Compound  Space group  Theory  Result
Se5 Te1 Y5  C2/m, #12  r2SCAN+rVV10  CIELAB lightness L* 35; CIELAB red-green coordinate a* 11; b* -18; CIELAB chroma 21
Cs2 In1 Na3 O4  P2₁/c, #14  r2SCAN  hull distance 0.0 meV atom⁻¹; cohesive energy Ec 3.37 eV/atom; crystal density 4.55 g/cm3